Simulation summary

compound & symmetry & method & E_hull [meV/atom] & cohesive energy [eV atom⁻¹] & DOS at EF [per eV per atom] & unrenormalised electronic heat capacity coefficient [mJ/(mol K²)] & volumetric mass density [g/cm3] \\
\hline
BaSc2S3 & P-3m1 & r²SCAN & 89 & 5.29 & 0.45 & 6.30 & 4.17 \\